crystal  space group  theory  remark  result
ZrSiGe₂  Amm2  DFT (LDA)  -  cell volume 158.8 Å³; number of formula units Z 2
NaSbF₆  P312  DFT-PBEsol  -  cell volume V 122.7 Å³; number of atoms in the cell 8
Cs₂Zn₂As₂Cl  I4/mmm  DFT-r2SCAN  -  cell volume V (14 atoms) 395.9 Å³
Ta₆AlSiC₄  P6̄m2  optB88-vdW  -  volume of the unit cell 157.4 Å³; number of formula units Z 1
ordered Hg₀.₂₅Zn₀.₇₅  P6₃/mmc  r2SCAN+rVV10  -  cell volume (8 atoms) 134.3 Å³
Au₂GeSiS₄  Fmm2  DFT (LDA)  -  volume of the unit cell 636.9 Å³; number of formula units Z 4
HgYOSe  C2  DFT-PBEsol  -  unit cell volume (Z = 4) 329.6 Å³
AgPF₄  P4/mmm  DFT-r2SCAN  -  cell volume V (6 atoms) 74.73 Å³
SiSn  R3̄m  DFT-r2SCAN  -  volume of the unit cell (hexagonal axes) 325.3 Å³; number of formula units Z 6; volume per atom 27.11 Å³
HgRh2Se4  Fd-3m  r2SCAN+rVV10  -  volume of the unit cell (56 atoms) 1214 Å³
ZnS  P6₂22  HSE06+D3  -  cell volume V (6 atoms) 103.7 Å³; volume per atom 17.28 Å³
PrRu₄B₄  P4₂/n  DFT-r2SCAN  -  unit cell volume 226.4 Å³; number of formula units Z 2
TaS  P6₃/mmc  DFT-HSE06  -  unit-cell volume (4 atoms) 60.40 Å³
La₂Rh₄FeBi₃  P4̄m2  HISS  not the ground state; doubtful  unit cell volume 218.9 Å³; number of formula units Z 1; volume per atom 21.89 Å³
CaSr₄  R3̄m  DFT-PBEsol  -  volume of the unit cell (hexagonal axes) 729.9 Å³; number of formula units Z 3
CuIn₄P₄Se  R3m  DFT-PBEsol  -  cell volume (hexagonal axes) 726.2 Å³; number of atoms in the cell 30
VFe₂Pt₂  C2/m  MACE-MPA-0 (machine-learned potential)  -  cell volume (Z = 2) 137.3 Å³
Zr₁₁P₄S₂₄  C2/m  r2SCAN+rVV10  -  unit-cell volume 1745 Å³; number of atoms in the cell 78
ZrW₂N₄  P3̄m1  DFT-r2SCAN  -  cell volume V (Z = 1) 81.27 Å³
Hf₂Zr₃N₄  P3̄m1  DFT-r2SCAN  -  unit-cell volume 118.7 Å³; number of formula units Z 1; volume per atom 13.19 Å³
TiSi₃O₈  Fmm2  DFT-PBEsol  -  unit-cell volume (48 atoms) 930.0 Å³; volume per atom 19.38 Å³
Li₁₀SiP₂Se₁₂  P4₂mc  DFT-r2SCAN  -  conventional cell volume (Z = 2) 1125 Å³
Ba₃VRhO₆  C2/c  PBE+U  -  cell volume V (44 atoms) 677.2 Å³
ordered W₀.₂₅Mo₀.₇₅Te₂  P6̄m2  optB86b-vdW  -  unit cell volume 304.1 Å³; number of atoms in the cell 12
body-centered tetragonal In  -  DFT (LDA)  -  cell volume 49.28 Å³; number of atoms in the cell 2
SrMg₅Sn₂  Immm  DFT-r2SCAN  -  unit cell volume 424.2 Å³; number of atoms in the cell 16; volume per atom 26.51 Å³
BaLaCoO₄  I4mm  DFT-PBEsol  -  unit cell volume (Z = 2) 192.3 Å³
MgInZr8Ag2  I4/mmm  HISS  -  unit-cell volume 532.5 Å³; number of atoms in the cell 24; volume per atom 22.19 Å³
InGaAl4P2Sb4  Cm  r2SCAN+SOC  -  cell volume V (Z = 2) 646.9 Å³
tetragonal Nb₅Ge₃  -  DFT-PBEsol  -  unit cell volume 522.2 Å³; number of atoms in the cell 32
MgP₄  C2/c  r2SCAN+rVV10  -  unit-cell volume (40 atoms) 777.6 Å³
KAgMnS₂  I4̄m2  PET-OMat-S (machine-learned potential)  not the ground state  cell volume 234.9 Å³; number of formula units Z 2